DFT results

## AlO3Si in P-31m, No. 162, temperature: 300, mass of: Al, mass: 69.7
Boltzmann equation in r2SCAN, with Al's mass set to 69.7 results
average lattice thermal conductivity at 300 K (BTE, r2SCAN) with the atomic mass of one element changed: 53.85 W/mK
lattice thermal conductivity along the most conductive direction at 300 K (BTE, r2SCAN, atomic mass of one element changed): 64.00 W/mK
smallest principal component of the lattice thermal conductivity tensor at 300 K from the Boltzmann transport equation with r²SCAN and a modified mass for one element: 33.57 W/mK
r2SCAN-BTE phonon thermal conductivity anisotropy factor (highest/lowest direction) at 300 K after changing the atomic mass of one element: 1.91
κ_lat (avg., isotopically pure, 300 K, r2SCAN-BTE, mass of one element modified): 53.99 W/mK
mean fractional linewidth ⟨Γ/ω⟩ at T = 300 K from the phonon BTE (r2SCAN, one element assigned a different mass): 0.70 %

## Cu2SiTe3 in Cc, No. 9, temperature: 300, mass of: Cu, mass: 9.0
Boltzmann equation in r2SCAN+rVV10, with Cu's mass set to 9 results
average lattice thermal conductivity at 300 K (BTE, r2SCAN) with the atomic mass of one element changed: 16.86 W/mK
lattice thermal conductivity along the most conductive direction at 300 K (BTE, r2SCAN, atomic mass of one element changed): 17.90 W/mK
smallest principal component of the lattice thermal conductivity tensor at 300 K from the Boltzmann transport equation with r²SCAN and a modified mass for one element: 16.21 W/mK
r2SCAN-BTE phonon thermal conductivity anisotropy factor (highest/lowest direction) at 300 K after changing the atomic mass of one element: 1.10
κ_lat (avg., isotopically pure, 300 K, r2SCAN-BTE, mass of one element modified): 18.00 W/mK
mean fractional linewidth ⟨Γ/ω⟩ at T = 300 K from the phonon BTE (r2SCAN, one element assigned a different mass): 1.30 %

## BeCMg in P4/nmm, No. 129, temperature: 300, mass of: Mg, mass: 1.0
Boltzmann equation in r2SCAN+rVV10, with Mg's mass set to 1 results
average lattice thermal conductivity at 300 K (BTE, r2SCAN) with the atomic mass of one element changed: 52.73 W/mK
lattice thermal conductivity along the most conductive direction at 300 K (BTE, r2SCAN, atomic mass of one element changed): 66.25 W/mK
smallest principal component of the lattice thermal conductivity tensor at 300 K from the Boltzmann transport equation with r²SCAN and a modified mass for one element: 25.70 W/mK
r2SCAN-BTE phonon thermal conductivity anisotropy factor (highest/lowest direction) at 300 K after changing the atomic mass of one element: 2.58
κ_lat (avg., isotopically pure, 300 K, r2SCAN-BTE, mass of one element modified): 53.65 W/mK
mean fractional linewidth ⟨Γ/ω⟩ at T = 300 K from the phonon BTE (r2SCAN, one element assigned a different mass): 0.41 %